At the rev-vdW-DF2 level, Sn3MgO4 (P4mm) shows a cell volume V (8 atoms) of 143.4 Å³.

According to PBE, Ti3AlC2 (P63/mmc) has a cell volume of 153.2 Å³ and a number of formula units Z of 2.

At the r2SCAN+rVV10 level, EuInAlS4 (Ama2) shows a conventional cell volume of 662.2 Å³, a number of atoms in the cell of 28 and a volume per atom of 23.65 Å³.

At the MACE-MPA-0 (machine-learned potential) level, Cd3SSe2 (P-3m1) shows a volume of the unit cell of 136.3 Å³, a number of atoms in the cell of 6 and a volume per atom of 22.72 Å³.

According to PBE, Ru4C (Pm-3m) has a conventional cell volume (5 atoms) of 63.86 Å³ and a volume per atom of 12.77 Å³.

At the r2SCAN level, Al2YSi2 (P-3m1) shows a unit cell volume of 100.1 Å³ and a number of formula units Z of 1.

According to PBEsol, Sn3Pd2IrLa3 (P-62m) has a cell volume (Z = 1) of 206.3 Å³ and a volume per atom of 22.93 Å³.

At the r2SCAN+rVV10 level, As4Te4ICl3 (R3m) shows a unit cell volume (hexagonal axes) of 1035 Å³, a number of formula units Z of 3 and a volume per atom of 28.75 Å³.